DFT results

LDA run on 8H-SiC finished: unit cell volume = 162.9 Å³, number of formula units Z = 8
PBEsol run on Al2 Ga2 Ge1 O8 (Cm, monoclinic) finished: unit cell volume (Z = 2) = 271.6 Å³
r2SCAN run on Ga1 Mg2 Pt2 (Immm, orthorhombic) finished: unit cell volume = 173.0 Å³, number of formula units Z = 2, volume per atom = 17.30 Å³
r2SCAN run on Hf7 Li1 Si7 Te7 (C2/c, monoclinic) finished: unit cell volume = 2072 Å³, number of atoms in the cell = 88
r2SCAN run on Co2 Sb1 Y6 (Immm, orthorhombic) finished: unit cell volume = 925.9 Å³, number of formula units Z = 4
LDA run on Al1 B4 N3 P2 (Cm, monoclinic) finished: unit cell volume (20 atoms) = 170.2 Å³
r2SCAN+rVV10 run on Ba1 N1 Pt1 (Cmcm, orthorhombic) finished: unit cell volume (12 atoms) = 269.9 Å³, volume per atom = 22.49 Å³
r2SCAN run on Cr1 Ge2 In3 La3 (P-62m, hexagonal) finished: unit cell volume (Z = 1) = 227.4 Å³
r2SCAN run on TaNbW12 (Cmmm) finished: unit cell volume = 453.9 Å³, number of atoms in the cell = 28
PBEsol run on As2 Pt1 Ti6 (P-62m, hexagonal) finished: unit cell volume = 143.0 Å³, number of atoms in the cell = 9, volume per atom = 15.89 Å³
r2SCAN run on Ba8In2Sn (C2/m) finished: unit cell volume (Z = 2) = 1032 Å³
LDA run on Be1 Cu2 S4 Sn1 (I-42m, tetragonal) finished: unit cell volume (Z = 2) = 279.1 Å³
SevenNet-0 (machine-learned potential) run on Co2 Mn2 Ni3 (Cmmm, orthorhombic) (remark: not the ground state) finished: unit cell volume (Z = 2) = 154.6 Å³, volume per atom = 11.04 Å³
PET-OMat-S (machine-learned potential) run on BaPtZn (P63/mmc) finished: unit cell volume (Z = 2) = 161.5 Å³
HSE06 run on Cu1 Ni2 Y3 (P4/mmm, tetragonal) finished: unit cell volume (6 atoms) = 119.4 Å³
PBEsol run on Ce2 Cu1 Ru1 Si2 (P-4m2, tetragonal) finished: unit cell volume = 110.8 Å³, number of atoms in the cell = 6